At the r2SCAN + spin-orbit coupling level, holes in Cu2MgSiSe4 (I-42m) shows a peak thermoelectric power factor per relaxation time at 300 K for a thermopower magnitude of 100 μV/K or more of 13 ×10¹⁰ W/(m K² s).

According to HSE06 + spin-orbit coupling, electrons in Cu2MgSnTe4 (I-42m) has a maximum PF/τ at 300 K of 5.4 ×10¹⁰ W/(m K² s), a maximum PF/τ at 600 K of 15 ×10¹⁰ W/(m K² s) and a maximum PF/τ at 900 K of 27 ×10¹⁰ W/(m K² s).

According to HSE06 + spin-orbit coupling, holes in ordered Mg0.25Cd0.25Zn0.5Te (I-42m) has a maximum PF/τ at 300 K of 6.2 ×10¹⁰ W/(m K² s), a maximum PF/τ at 600 K of 18 ×10¹⁰ W/(m K² s) and a maximum PF/τ at 900 K of 34 ×10¹⁰ W/(m K² s).

According to r2SCAN + spin-orbit coupling, electrons in orthorhombic perovskite LaGaO3 has a maximum PF/τ at 300 K of 2.9 ×10¹⁰ W/(m K² s), a maximum PF/τ at 600 K of 7.9 ×10¹⁰ W/(m K² s) and a maximum PF/τ at 900 K of 13 ×10¹⁰ W/(m K² s).